DFT (r2SCAN) gives monoclinic ErLiO8W2 [No. 13] (remark: 4f moments left out) a magnetization M of 0.00 μB per atom.